Calculated properties

Q: What does r2SCAN+rVV10 give for SbS₂ (space group No. 4)?
A: The bulk over shear modulus is 1.17, the longitudinal sound speed is 3.13 km/s, the transverse sound speed is 1.98 km/s, the mean sound speed is 2.18 km/s, the Debye temperature is 225 K and the minimum lattice thermal conductivity is 0.47 W/(m K).

Task: estimate the r2SCAN, against HSE06's band edges result for nitrogen substituting for oxygen (N(O)) in BaAlBO₄ (space group No. 8).
Answer: defect's donor level, below the conduction-band bottom 4.71 eV, depth of N's deepest level 2.61 eV and defect's acceptor level, above the valence-band top 2.61 eV

Task: estimate the DFT (r2SCAN) result for Sc₂Co₃Ga (space group No. 166).
Answer: formation energy -0.30 eV per atom

Task: estimate the r2SCAN+rVV10 shifted to the HSE06 gap result for KGe3As3 (space group Pnma).
Answer: refractive index at long wavelengths 3.35, electronic permittivity 11.2, refractive index at 589 nm 4.00, birefringence at long wavelengths 0.332, birefringence at 589 nm 0.747 and onset of direct absorption at 1 per μm 1.42 eV

Q: What does rSCAN give for Al6P5As (space group P-4m2) (-0.8% uniaxial strain along [001])?
A: The calculated smallest direct gap is 1.798 eV.

Q: What does hybrid DFT (HSE06) give for C₈H₈ClNO (space group No. 9)?
A: The calculated least direct gap is 4.60 eV and the calculated band gap with spin-orbit coupling is 4.55 eV.

Q: What does r2SCAN+U give for CsNiPdF₅ (space group No. 74)?
A: The Neel temperature is 19 K, the mean field temperature is 33 K, the Curie Weiss temperature is -18 K, the magnon bandwidth is 11 meV, the fastest magnon speed is 4.4 km/s and the slowest magnon speed is 1.7 km/s.

Q: What does rVV10 give for cryolite-type K₃YF₆ (space group No. 14)?
A: The formation energy is -3.48 eV per atom.

Q: What does hybrid DFT (HSE06) give for K₃PO₄ (space group No. 62)?
A: The calculated least direct gap is 5.82 eV and the calculated band gap with spin-orbit coupling is 5.82 eV.

Task: estimate the DFT (r2SCAN) result for BaC₄O₄ (space group No. 140) (remark: without LO-TO splitting).
Answer: highest zone-center phonon 1821 cm⁻¹

Q: What does r2SCAN with spin–orbit coupling give for conduction electrons in monoclinic MgWO₄?
A: The Seebeck coefficient at 900 K (doping 1e+18 per cm³) is -814 μV/K, the Seebeck coefficient at 900 K (doping 1e+19 per cm³) is -615 μV/K, the Seebeck coefficient at 900 K (doping 1e+20 per cm³) is -418 μV/K and the Seebeck coefficient at 900 K (doping 1e+21 per cm³) is -225 μV/K.

Task: estimate the DFT (r2SCAN) result for Zr₃ZnS (space group No. 63).
Answer: shear modulus 40.4 GPa, Young's modulus 109 GPa, Poisson ratio 0.35, density 6.26 g/cm³, hydrostatic bulk modulus 120 GPa and universal anisotropy index 4.0

Q: What does DFT (r2SCAN) give for the Mg₄Zn₁₂Te₁₅Se (311) surface (space group No. 8)?
A: The surface energy is 0.33 J/m².

Q: What does r2SCAN+rVV10 give for Rb₂PaNpSe₄ (space group No. 10)?
A: The magnetic moment is 0.00 μB per atom.

Q: What does DFT (r2SCAN) give for La₃RhAl₃Ge₂ (space group No. 189)?
A: The electrons per atom (filled shells, Al 3p) is 2.0, the band centre from the Fermi level (filled shells, Al 3p) is -2.93 eV, the electrons per atom (filled shells, Ge 4s) is 1.3, the band centre from the Fermi level (filled shells, Ge 4s) is -8.44 eV, the electrons per atom (filled shells, Ge 4p) is 2.8 and the band centre from the Fermi level (filled shells, Ge 4p) is -2.28 eV.

Task: estimate the r2SCAN+rVV10 with HSE06 band edges result for the cadmium self-interstitial (Cdᵢ) in MgCd₇Te₈ (space group No. 216) (remark: further charges may be stable).
Answer: unpaired electrons (charge +2) 0.00 and unpaired electrons (charge +1) 1

Q: What does r2SCAN+rVV10 shifted to the HSE06 gap give for CsTlAgCl₃ (space group No. 11)?
A: The refractive index at 589 nm (at 25° from a) is 1.82, the refractive index at 589 nm (along b) is 1.85 and the refractive index at 589 nm (at 36° from c) is 1.85.

Task: estimate the r2SCAN+rVV10 result for amorphous Zr₁₅Ta₁₃.₁Hf₃.₁O₆₈.₈ (remark: a learned potential made the glass).
Answer: density 7.15 g/cm³

Task: estimate the hybrid DFT (HSE06) result for Li on Be's site in BeZnGe2As4 (space group I-4).
Answer: transition level above valence band (0/-1) 0.03 eV and transition level below conduction band (0/-1) 1.28 eV

Task: estimate the DFT (PBEsol) result for Pb₃HgSe₄ (space group No. 1) (remark: doubtful: the gap is so narrow that the bands may be inverted).
Answer: electron effective mass 0.23 electron masses

Task: estimate the DFT (r2SCAN) result for ScCo₂ (space group No. 194).
Answer: interband ε2 (3 eV) 15 and interband ε2 (5 eV) 8.5

Q: What does r2SCAN+rVV10 give for Sb2SeS2 (space group Pnma)?
A: The band centre from the valence band top (filled shells, S 3p) is -3.24 eV.

Task: estimate the DFT (PBEsol) result for CdAl4As4S (space group R3m) (+1% biaxial strain in the (10-10) plane, other dimensions held) (remark: without LO-TO splitting).
Answer: highest zone-center phonon 435 cm⁻¹

Q: What does PBEsol, at the ground state's structure give for Ba₂SiS₄ (space group No. 62)?
A: The estimated depth of Ce³⁺'s 5d level below the conduction band is 1.12 eV.

Task: estimate the r2SCAN+rVV10 with HSE06 band edges result for Rb₃AuO(100) [Pm3̄m] with an Y₂MoO₆(100) [C2/c] overlayer.
Answer: valence offset (film less substrate) -2.36 eV and conduction offset (film less substrate) -0.01 eV

Task: estimate the r2SCAN+rVV10 shifted to the HSE06 gap result for RbAuBr₃ (space group No. 12).
Answer: calculated onset above band gap 0.09 eV, direct absorption at 589 nm 34 per μm and efficiency of an ideal solar cell 0.5 μm thick by direct absorption 23.3 %

Task: estimate the DFT (r2SCAN) result for NiGe(212)/Ge(001) interface with Si substituted for Ge (0.78×10¹⁴ per cm²) (remark: the contact is strongly strained; an idealized interface; this method failed its lab check).
Answer: segregation energy (from the interior of Ge) -0.39 eV and segregation energy (from the interior of NiGe) -0.06 eV

Q: What does r2SCAN+rVV10 give for YH₂(111) [Fm3̄m] grown on Cu₂HgSiSe₄(110) [Pmn2₁]?
A: The shortest distance across is 2.75 Å and the interface dipole is -1.63 eV.

Task: estimate the DFT (PBEsol) result for MgCuZnCdSe₄ (space group No. 82) (at 6 GPa).
Answer: lowest optical phonon at the zone centre (negative if imaginary) 40.44 cm⁻¹

Q: What does DFT (r2SCAN) give for NaCoVSe3 (space group P21/m)?
A: The plasma frequency is 1.28 eV, the rms Fermi velocity is 2.19 ×10⁵ m/s, the resistivity times mean free path is 79.7 ×10⁻¹⁶ Ω m², the lowest plasma frequency is 0.33 eV, the highest plasma frequency is 1.82 eV and the resistivity times mean free path along best axis is 41.4 ×10⁻¹⁶ Ω m².

Q: What does DFT (r2SCAN) give for the half-Heusler MnCoSb (111) surface (space group No. 216)?
A: The surface energy is 1.37 J/m².

Task: estimate the r2SCAN+U result for MnFeF₆ (space group No. 14) (remark: the magnetic order is undecided).
Answer: largest atomic moment 4.09 μB, magnetisation 0.46 T and lead of parallel spins over the best other order -52 meV per magnetic atom